compound, symmetry, functional, result
KSeO2F, Pnma, r2SCAN, cell volume V 703.6 Å³; number of formula units Z 8
Tl3AlF6, C2/m, r2SCAN, cell volume V 344.0 Å³; number of atoms in the cell 20
GaAlY2O6, R-3, MACE-MPA-0 (machine-learned potential), "cell volume V (hexagonal axes, 30 atoms) 326.3 Å³"
Cd4ZnSTeSe3, C2, PET-OMAD-S (machine-learned potential), cell volume V (40 atoms) 1093 Å³; volume per atom 27.32 Å³
C11H14Cl2O, P21, r²SCAN+rVV10, cell volume V 530.9 Å³; number of formula units Z 2
MnBe2, Fd-3m, PBE, cell volume V (Z = 8) 205.4 Å³
InCuSSe, I212121, SevenNet-0 (machine-learned potential), cell volume V (16 atoms) 375.7 Å³
Ba3Ca3Se5S, Cm, HSE06, cell volume V (24 atoms) 733.0 Å³
NaHgP, P63mc, PET-MAD-S 1.6 (machine-learned potential), cell volume V 152.5 Å³; number of formula units Z 2; volume per atom 25.42 Å³
Al2Au2C3, R3m, PBEsol, "cell volume V (hexagonal axes, 21 atoms) 276.6 Å³; volume per atom 13.17 Å³"
orthorhombic Ta2ZnO6, -, r²SCANh, cell volume V 406.8 Å³; number of formula units Z 4
PbMg3S4, Pm-3m, LAK, cell volume V 167.6 Å³; number of formula units Z 1
CuRbSe, P4/nmm, r2SCAN, cell volume V (Z = 2) 149.0 Å³; volume per atom 24.83 Å³
TaNbSrKO6, F-43m, r2SCAN, cell volume V (Z = 4) 518.4 Å³
Ta3NbN4, P3m1, r2SCAN, cell volume V 104.3 Å³; number of formula units Z 1; volume per atom 13.03 Å³
Pb2SnSr3Ba3Ge3, C2, PET-OMAD-S (machine-learned potential), cell volume V 810.1 Å³; number of formula units Z 2; volume per atom 33.75 Å³